{"formula": "Mn2Co4SnSb", "sg": "I41/amd", "xc": "PBE", "total magnetic moment [μB per formula unit]": 11.00}
{"formula": "Ti3RhCo2", "sg": "P4/mmm", "xc": "r²SCAN", "remark": "doubtful", "total magnetic moment [μB per formula unit]": 2.41}
{"formula": "Ru3Si", "sg": "Fm-3m", "xc": "PBE", "total magnetic moment [μB per formula unit]": 1.78}
{"formula": "TiRe", "sg": "Pm-3m", "xc": "r²SCAN", "total magnetic moment [μB per formula unit]": 0.00}
{"formula": "Mg6Zr2Zn", "sg": "I4/mmm", "xc": "r2SCAN+rVV10", "total magnetic moment [μB per formula unit]": 0.00}
{"formula": "high-temperature hexagonal BaAl2O4", "xc": "r²SCAN", "total magnetic moment [μB per formula unit]": 0.00}
{"formula": "Y5Si3", "sg": "I4/mcm", "xc": "PBEsol", "total magnetic moment [μB per formula unit]": 0.00}
{"formula": "LiMgOF", "sg": "P4/mmm", "xc": "HSEsol", "total magnetic moment [μB per formula unit]": 0.00}
{"formula": "NbCrN2", "sg": "P3m1", "xc": "MS2", "remark": "another spin order may be lower", "total magnetic moment [μB per formula unit]": 1.52}
{"formula": "Ba2LaRuO6", "sg": "P-1", "xc": "WC", "remark": "not the ground state", "total magnetic moment [μB per formula unit]": 3.0}
{"formula": "Mn2InCr3Se8", "sg": "R-3m", "xc": "PBEsol", "total magnetic moment [μB per formula unit]": 0.00}
{"formula": "Zr4PtB6", "sg": "P-6m2", "xc": "r²SCAN", "total magnetic moment [μB per formula unit]": 0.00}
{"formula": "Ba2LaNbO6", "sg": "C2/m", "xc": "PBEsol", "total magnetic moment [μB per formula unit]": 0.00}
{"formula": "α-MnS", "xc": "PBE+D3", "remark": "D3 may have made this false; in its own antiferromagnetic order", "total magnetic moment [μB per formula unit]": 0.00}
{"formula": "HfTiCoCu", "sg": "F-43m", "xc": "r²SCAN", "total magnetic moment [μB per formula unit]": 0.10}
{"formula": "Zr2Ru5SiB2", "sg": "P4/mbm", "xc": "r²SCAN", "total magnetic moment [μB per formula unit]": 0.00}
{"formula": "Ti2GaSi", "sg": "I41md", "xc": "r²SCAN", "total magnetic moment [μB per formula unit]": 0.00}
{"formula": "SrIrGe3", "sg": "I4mm", "xc": "r²SCAN", "total magnetic moment [μB per formula unit]": 0.00}
{"formula": "CrSCl", "sg": "Pmmn", "xc": "rVV10", "total magnetic moment [μB per formula unit]": 3.0}
{"formula": "pyrite-type RhSe2", "xc": "r²SCAN", "total magnetic moment [μB per formula unit]": 0.00}
{"formula": "Ti2ReIr", "sg": "Fm-3m", "xc": "r²SCAN", "total magnetic moment [μB per formula unit]": 0.00}
{"formula": "CsI2Br", "sg": "R3m", "xc": "r²SCAN", "total magnetic moment [μB per formula unit]": 0.00}
{"formula": "V2MoRu3", "sg": "P4/mmm", "xc": "r²SCAN", "total magnetic moment [μB per formula unit]": 0.60}
{"formula": "Na2Cu2ZrS4", "sg": "C2/m", "xc": "r²SCAN", "total magnetic moment [μB per formula unit]": 0.00}